{"compound": "double perovskite Sr2ScReO6", "method": "r2SCAN", "mean atoms-in-molecules (AIM) charge on Sr [e]": 1.63, "mean atoms-in-molecules (AIM) charge on Sc [e]": 2.07, "mean atoms-in-molecules (AIM) charge on Re [e]": 2.57, "mean atoms-in-molecules (AIM) charge on O [e]": -1.31}